{"formula": "Hf-Pt-Cu compound HfPtCu4", "sg": "F-43m, no. 216", "xc": "r2SCAN meta-GGA", "plasma frequency [eV]": 2.93, "rms Fermi velocity [×10⁵ m/s]": 4.13, "resistivity times mean free path [×10⁻¹⁶ Ω m²]": 26.9}
{"formula": "Zr-Ni-Au-Al compound Zr3Ni2AuAl3", "sg": "P-62m, no. 189", "xc": "r2SCAN meta-GGA", "plasma frequency [eV]": 2.63, "rms Fermi velocity [×10⁵ m/s]": 3.07, "resistivity times mean free path [×10⁻¹⁶ Ω m²]": 23.3, "lowest plasma frequency [eV]": 2.07, "highest plasma frequency [eV]": 3.48, "resistivity times mean free path along best axis [×10⁻¹⁶ Ω m²]": 12.2}
{"formula": "barium calcium aluminum germanide Ba2CaAlGe2", "sg": "Ibam, no. 72", "xc": "r2SCAN meta-GGA", "plasma frequency [eV]": 1.79, "rms Fermi velocity [×10⁵ m/s]": 2.82, "resistivity times mean free path [×10⁻¹⁶ Ω m²]": 46.1, "lowest plasma frequency [eV]": 1.43, "highest plasma frequency [eV]": 2.04, "resistivity times mean free path along best axis [×10⁻¹⁶ Ω m²]": 37.3}
{"formula": "lanthanum zinc arsenide La3Zn2As6", "sg": "C2/m, no. 12", "xc": "r2SCAN meta-GGA", "plasma frequency [eV]": 4.16, "rms Fermi velocity [×10⁵ m/s]": 12.1, "resistivity times mean free path [×10⁻¹⁶ Ω m²]": 35.5, "lowest plasma frequency [eV]": 0.47, "highest plasma frequency [eV]": 5.11, "resistivity times mean free path along best axis [×10⁻¹⁶ Ω m²]": 23.5}
{"formula": "MnRuGe4", "sg": "I4/mcm", "xc": "r2SCAN meta-GGA", "plasma frequency [eV]": 1.89, "rms Fermi velocity [×10⁵ m/s]": 5.08, "resistivity times mean free path [×10⁻¹⁶ Ω m²]": 77.1, "lowest plasma frequency [eV]": 1.55, "highest plasma frequency [eV]": 2.43, "resistivity times mean free path along best axis [×10⁻¹⁶ Ω m²]": 50.4}
{"formula": "Y-Pd-Ga compound YPd9Ga2", "sg": "P4/mmm, no. 123", "xc": "r2SCAN meta-GGA", "plasma frequency [eV]": 3.47, "rms Fermi velocity [×10⁵ m/s]": 3.27, "resistivity times mean free path [×10⁻¹⁶ Ω m²]": 16.0, "lowest plasma frequency [eV]": 3.00, "highest plasma frequency [eV]": 3.68, "resistivity times mean free path along best axis [×10⁻¹⁶ Ω m²]": 14.6}
{"formula": "strontium cobalt palladium oxide Sr2CoPdO6", "sg": "P-1, no. 2", "xc": "r²SCAN+U", "plasma frequency [eV]": 1.13, "rms Fermi velocity [×10⁵ m/s]": 0.84, "resistivity times mean free path [×10⁻¹⁶ Ω m²]": 35.8, "lowest plasma frequency [eV]": 0.84, "highest plasma frequency [eV]": 1.36, "resistivity times mean free path along best axis [×10⁻¹⁶ Ω m²]": 26.3}
{"formula": "Ca-Pd-Ga compound Ca3Pd4Ga4", "sg": "I-43m, no. 217", "xc": "r2SCAN meta-GGA", "plasma frequency [eV]": 3.14, "rms Fermi velocity [×10⁵ m/s]": 5.80, "resistivity times mean free path [×10⁻¹⁶ Ω m²]": 30.3}
{"formula": "SrCo2Si", "sg": "P63/mmc", "xc": "r2SCAN meta-GGA", "plasma frequency [eV]": 4.03, "rms Fermi velocity [×10⁵ m/s]": 7.55, "resistivity times mean free path [×10⁻¹⁶ Ω m²]": 25.0, "lowest plasma frequency [eV]": 0.09, "highest plasma frequency [eV]": 4.93, "resistivity times mean free path along best axis [×10⁻¹⁶ Ω m²]": 16.7}
{"formula": "Zr-Rh-Pd-Al compound ZrRhPdAl", "sg": "I-4m2, no. 119", "xc": "r2SCAN meta-GGA", "plasma frequency [eV]": 2.05, "rms Fermi velocity [×10⁵ m/s]": 3.29, "resistivity times mean free path [×10⁻¹⁶ Ω m²]": 42.4, "lowest plasma frequency [eV]": 1.76, "highest plasma frequency [eV]": 2.52, "resistivity times mean free path along best axis [×10⁻¹⁶ Ω m²]": 27.6}
{"formula": "thallium chromium uranium telluride Tl3Cr2UTe6", "sg": "C2/m, no. 12", "xc": "r²SCAN+rVV10", "plasma frequency [eV]": 1.10, "rms Fermi velocity [×10⁵ m/s]": 2.35, "resistivity times mean free path [×10⁻¹⁶ Ω m²]": 105, "lowest plasma frequency [eV]": 1.02, "highest plasma frequency [eV]": 1.22, "resistivity times mean free path along best axis [×10⁻¹⁶ Ω m²]": 85.9}
{"formula": "Hf-Au-Zn compound Hf2AuZn16", "sg": "R3m, no. 160", "xc": "r2SCAN meta-GGA", "plasma frequency [eV]": 3.97, "rms Fermi velocity [×10⁵ m/s]": 6.49, "resistivity times mean free path [×10⁻¹⁶ Ω m²]": 21.1, "lowest plasma frequency [eV]": 3.95, "highest plasma frequency [eV]": 4.02, "resistivity times mean free path along best axis [×10⁻¹⁶ Ω m²]": 20.9}
{"formula": "MgFe4Al8", "sg": "I4/mmm", "xc": "r2SCAN meta-GGA", "plasma frequency [eV]": 4.21, "rms Fermi velocity [×10⁵ m/s]": 4.68, "resistivity times mean free path [×10⁻¹⁶ Ω m²]": 14.5, "lowest plasma frequency [eV]": 3.22, "highest plasma frequency [eV]": 4.63, "resistivity times mean free path along best axis [×10⁻¹⁶ Ω m²]": 12.3}
{"formula": "In-Sn-Bi compound InSn2Bi", "sg": "P4/mmm, no. 123", "xc": "r²SCAN+rVV10", "plasma frequency [eV]": 7.44, "rms Fermi velocity [×10⁵ m/s]": 11.0, "resistivity times mean free path [×10⁻¹⁶ Ω m²]": 10.5, "lowest plasma frequency [eV]": 7.11, "highest plasma frequency [eV]": 8.07, "resistivity times mean free path along best axis [×10⁻¹⁶ Ω m²]": 9.32}
{"formula": "Sc3Hf2TaN6", "sg": "C2/m", "xc": "r2SCAN meta-GGA", "plasma frequency [eV]": 5.79, "rms Fermi velocity [×10⁵ m/s]": 7.23, "resistivity times mean free path [×10⁻¹⁶ Ω m²]": 11.2, "lowest plasma frequency [eV]": 5.26, "highest plasma frequency [eV]": 6.08, "resistivity times mean free path along best axis [×10⁻¹⁶ Ω m²]": 10.5}
{"formula": "Nb-Co-Zn compound Nb2Co4Zn3", "sg": "C2/m, no. 12", "xc": "r2SCAN meta-GGA", "plasma frequency [eV]": 1.64, "rms Fermi velocity [×10⁵ m/s]": 2.05, "resistivity times mean free path [×10⁻¹⁶ Ω m²]": 42.6, "lowest plasma frequency [eV]": 1.36, "highest plasma frequency [eV]": 1.83, "resistivity times mean free path along best axis [×10⁻¹⁶ Ω m²]": 34.7}
{"formula": "Mg3Ga12Sn", "sg": "P4/mmm", "xc": "r2SCAN meta-GGA", "plasma frequency [eV]": 8.17, "rms Fermi velocity [×10⁵ m/s]": 12.0, "resistivity times mean free path [×10⁻¹⁶ Ω m²]": 9.25, "lowest plasma frequency [eV]": 7.45, "highest plasma frequency [eV]": 8.51, "resistivity times mean free path along best axis [×10⁻¹⁶ Ω m²]": 8.65}
{"formula": "Sc2ZrPdCu2Al3", "sg": "Amm2", "xc": "r2SCAN meta-GGA", "plasma frequency [eV]": 3.41, "rms Fermi velocity [×10⁵ m/s]": 3.41, "resistivity times mean free path [×10⁻¹⁶ Ω m²]": 15.4, "lowest plasma frequency [eV]": 3.10, "highest plasma frequency [eV]": 3.85, "resistivity times mean free path along best axis [×10⁻¹⁶ Ω m²]": 11.7}
{"formula": "La-Pd-Ga compound La11Pd4Ga9", "sg": "Cmmm, no. 65", "xc": "r2SCAN meta-GGA", "plasma frequency [eV]": 2.54, "rms Fermi velocity [×10⁵ m/s]": 3.38, "resistivity times mean free path [×10⁻¹⁶ Ω m²]": 27.9, "lowest plasma frequency [eV]": 1.38, "highest plasma frequency [eV]": 3.75, "resistivity times mean free path along best axis [×10⁻¹⁶ Ω m²]": 13.8}
{"formula": "lanthanum copper silicide LaCu3Si", "sg": "I4mm, no. 107", "xc": "r2SCAN meta-GGA", "plasma frequency [eV]": 4.53, "rms Fermi velocity [×10⁵ m/s]": 4.65, "resistivity times mean free path [×10⁻¹⁶ Ω m²]": 13.1, "lowest plasma frequency [eV]": 4.39, "highest plasma frequency [eV]": 4.82, "resistivity times mean free path along best axis [×10⁻¹⁶ Ω m²]": 12.9}
{"formula": "Ba-Pt-In-Ga compound Ba2Pt3InGa4", "sg": "P-4m2, no. 115", "xc": "r2SCAN meta-GGA", "plasma frequency [eV]": 4.07, "rms Fermi velocity [×10⁵ m/s]": 4.93, "resistivity times mean free path [×10⁻¹⁶ Ω m²]": 15.2, "lowest plasma frequency [eV]": 2.58, "highest plasma frequency [eV]": 4.63, "resistivity times mean free path along best axis [×10⁻¹⁶ Ω m²]": 11.9}
{"formula": "ZrTi", "sg": "Amm2", "xc": "r2SCAN meta-GGA", "plasma frequency [eV]": 2.31, "rms Fermi velocity [×10⁵ m/s]": 2.27, "resistivity times mean free path [×10⁻¹⁶ Ω m²]": 23.0, "lowest plasma frequency [eV]": 2.08, "highest plasma frequency [eV]": 2.47, "resistivity times mean free path along best axis [×10⁻¹⁶ Ω m²]": 19.8}
{"formula": "Ca3Ni6Zn2", "sg": "Im-3m", "xc": "r2SCAN meta-GGA", "plasma frequency [eV]": 2.16, "rms Fermi velocity [×10⁵ m/s]": 1.93, "resistivity times mean free path [×10⁻¹⁶ Ω m²]": 23.0}
{"formula": "zirconium nickel germanide ZrNi6Ge6", "sg": "P6/mmm, no. 191", "xc": "r2SCAN meta-GGA", "plasma frequency [eV]": 3.70, "rms Fermi velocity [×10⁵ m/s]": 3.13, "resistivity times mean free path [×10⁻¹⁶ Ω m²]": 13.0, "lowest plasma frequency [eV]": 3.01, "highest plasma frequency [eV]": 4.80, "resistivity times mean free path along best axis [×10⁻¹⁶ Ω m²]": 9.39}
{"formula": "Ni-Sn-Bi compound Ni2SnBi", "sg": "Pmmn, no. 59", "xc": "r2SCAN meta-GGA", "plasma frequency [eV]": 5.33, "rms Fermi velocity [×10⁵ m/s]": 5.83, "resistivity times mean free path [×10⁻¹⁶ Ω m²]": 11.3, "lowest plasma frequency [eV]": 4.34, "highest plasma frequency [eV]": 6.33, "resistivity times mean free path along best axis [×10⁻¹⁶ Ω m²]": 8.07}
{"formula": "Hf-Ni-Ru compound Hf5NiRu4", "sg": "P4/mmm, no. 123", "xc": "r2SCAN meta-GGA", "plasma frequency [eV]": 3.07, "rms Fermi velocity [×10⁵ m/s]": 4.40, "resistivity times mean free path [×10⁻¹⁶ Ω m²]": 26.0, "lowest plasma frequency [eV]": 2.75, "highest plasma frequency [eV]": 3.21, "resistivity times mean free path along best axis [×10⁻¹⁶ Ω m²]": 24.1}
{"formula": "PtSn5Se4", "sg": "I4/mmm", "xc": "r²SCAN+rVV10", "plasma frequency [eV]": 3.82, "rms Fermi velocity [×10⁵ m/s]": 7.59, "resistivity times mean free path [×10⁻¹⁶ Ω m²]": 28.3, "lowest plasma frequency [eV]": 2.26, "highest plasma frequency [eV]": 4.40, "resistivity times mean free path along best axis [×10⁻¹⁶ Ω m²]": 22.7}
{"formula": "strontium iron palladium oxide Sr3Fe2PdO9", "sg": "P-3m1, no. 164", "xc": "r²SCAN+U", "plasma frequency [eV]": 1.84, "rms Fermi velocity [×10⁵ m/s]": 2.16, "resistivity times mean free path [×10⁻¹⁶ Ω m²]": 46.6, "lowest plasma frequency [eV]": 1.72, "highest plasma frequency [eV]": 1.89, "resistivity times mean free path along best axis [×10⁻¹⁶ Ω m²]": 44.9}
{"formula": "Ac3N3Br", "sg": "R-3, no. 148", "xc": "r²SCAN+rVV10", "plasma frequency [eV]": 2.17, "rms Fermi velocity [×10⁵ m/s]": 3.83, "resistivity times mean free path [×10⁻¹⁶ Ω m²]": 41.8, "lowest plasma frequency [eV]": 0.04, "highest plasma frequency [eV]": 2.66, "resistivity times mean free path along best axis [×10⁻¹⁶ Ω m²]": 27.9}
{"formula": "lanthanum cerium hydride La2Ce2H9", "sg": "I4/mmm, no. 139", "xc": "r2SCAN meta-GGA", "plasma frequency [eV]": 2.46, "rms Fermi velocity [×10⁵ m/s]": 3.80, "resistivity times mean free path [×10⁻¹⁶ Ω m²]": 32.2, "lowest plasma frequency [eV]": 1.78, "highest plasma frequency [eV]": 2.74, "resistivity times mean free path along best axis [×10⁻¹⁶ Ω m²]": 26.1}
{"formula": "barium strontium lanthanum oxide Ba2SrLaO4", "sg": "P2/m, no. 10", "xc": "r2SCAN meta-GGA", "plasma frequency [eV]": 3.63, "rms Fermi velocity [×10⁵ m/s]": 6.48, "resistivity times mean free path [×10⁻¹⁶ Ω m²]": 24.4, "lowest plasma frequency [eV]": 3.25, "highest plasma frequency [eV]": 3.88, "resistivity times mean free path along best axis [×10⁻¹⁶ Ω m²]": 22.1}
{"formula": "Sr3Ag2Sn4", "sg": "C2/m", "xc": "r2SCAN meta-GGA", "plasma frequency [eV]": 2.80, "rms Fermi velocity [×10⁵ m/s]": 4.09, "resistivity times mean free path [×10⁻¹⁶ Ω m²]": 28.1, "lowest plasma frequency [eV]": 2.02, "highest plasma frequency [eV]": 3.44, "resistivity times mean free path along best axis [×10⁻¹⁶ Ω m²]": 19.8}